Ge2As2O [Cmc21] by MACE-MPA-0 (machine-learned potential) → conventional cell volume (Z = 4) 448.2 Å³
CuAlS2 [R3m] by LDA → unit cell volume (hexagonal axes, Z = 3) 191.8 Å³
orthorhombic Mn7NiCu4O16 [C2221] by r²SCAN+U → cell volume V 1157 Å³, number of atoms in the cell 112
PdCrTe2 [P-3m1] by r2SCAN → unit cell volume 88.24 Å³, number of formula units Z 1
rhombohedral NdLiSe2 [R-3m] by SevenNet-0 (machine-learned potential) → cell volume (hexagonal axes) 300.9 Å³, number of formula units Z 3
La3GeS2 [Immm] by MACE-MPA-0 (machine-learned potential) → unit-cell volume 327.7 Å³, number of atoms in the cell 12
hexagonal Sn2InTi6 [P-62m] by r²SCAN+SOC → volume of the unit cell (9 atoms) 170.8 Å³
tetragonal ZnHf2 [I4/mmm] by LDA → conventional cell volume (6 atoms) 110.7 Å³
rhombohedral Y4Ba3O9 [R3] by HSE06 → volume of the conventional unit cell (hexagonal axes, 48 atoms) 812.6 Å³
Heusler AlTiNi2 by PBE → unit cell volume 205.3 Å³, number of formula units Z 4, volume per atom 12.83 Å³
tetragonal AlFeSc2C [P4/mmm] by PBEsol → conventional cell volume (5 atoms) 73.46 Å³
triclinic C6H14N4O4S2 [P-1] by r²SCAN+D3(BJ) → conventional cell volume 300.7 Å³, number of atoms in the cell 30
cubic PdTa3 [Pm-3n] by PET-OMAD-S (machine-learned potential) → unit cell volume (Z = 2) 135.4 Å³, volume per atom 16.92 Å³
Li2WO3(TeO3) [P21/c] by r²SCANh → unit-cell volume 484.8 Å³, number of formula units Z 4, volume per atom 12.12 Å³
hexagonal CdSrSi [P63/mmc] by WC → unit cell volume (Z = 2) 154.5 Å³
tetragonal Ni2Pt2GeSi [P4mm] by HSE06 → unit cell volume (6 atoms) 77.90 Å³
perovskite TiEuO3 [Pm-3m] by vdW-DF3-opt2 → unit cell volume 59.15 Å³, number of formula units Z 1
rhombohedral ScSb3Te6 [R-3m] by r²SCAN+rVV10 → conventional cell volume (hexagonal axes, 60 atoms) 1943 Å³
K2Na2CeS4 [C2/m] by r²SCAN+rVV10 → unit cell volume (Z = 2) 518.8 Å³, volume per atom 28.82 Å³
Al2Sn4O11 [P-1] by rVV10 → unit-cell volume 221.7 Å³, number of atoms in the cell 17
monoclinic Sn2TiZrS8 [C2/m] by PET-OMAD-S (machine-learned potential) → unit-cell volume 527.6 Å³, number of formula units Z 2
Y2Ir3Rh [R-3m] by SOGGA11 → conventional cell volume (hexagonal axes) 324.1 Å³, number of atoms in the cell 18
tetragonal Pt9MnSc2 [P4/mmm] by PBEsol → cell volume V (12 atoms) 181.6 Å³, volume per atom 15.14 Å³
monoclinic Ti2BiO6 [C2/c] by r²SCAN+rVV10 → volume of the unit cell 841.0 Å³, number of atoms in the cell 72, volume per atom 11.68 Å³
trigonal AlGa7Te2Se6 [P3m1] by r²SCAN+D3(BJ) → unit-cell volume 415.0 Å³, number of formula units Z 1, volume per atom 25.94 Å³
triclinic PuRbH2Cl8 [P-1] by r²SCAN+rVV10 → cell volume (Z = 1) 334.3 Å³
cubic Ga3Sc2Y3O12 [Ia-3d] by r2SCAN → cell volume 1944 Å³, number of formula units Z 8
monoclinic HfPbTl2Te4 [C2/c] by r²SCAN+rVV10 → conventional cell volume 1063 Å³, number of atoms in the cell 32, volume per atom 33.23 Å³
cubic CuW3 [Pm-3n] by LDA → volume of the unit cell 114.6 Å³, number of formula units Z 2, volume per atom 14.33 Å³
orthorhombic VNbCs2Br6 [Pmma] by r²SCAN+U+rVV10 → unit cell volume (20 atoms) 622.2 Å³
Ba3In4Bi4 [C2/m] by r²SCANh → cell volume V (22 atoms) 855.6 Å³
tetragonal Cu3Te2 [P4mm] by PET-OMat-S (machine-learned potential) → cell volume 99.11 Å³, number of formula units Z 1